DFT results

At the r2SCAN meta-GGA level, TiTaS<sub>4</sub> in P2/m shows an a* minus b* in the CIE L*a*b* colour space of -21.
According to r2SCAN meta-GGA, LiMg<sub>2</sub>Pt<sub>2</sub>P<sub>2</sub> in P-4m2 has an a* minus b* in the CIE L*a*b* colour space of -10.